DFT results

AlAgS₂ (No. 156); PET-MAD-S 1.6 (machine-learned potential); unit-cell volume 73.57 Å³; number of formula units Z 1; volume per atom 18.39 Å³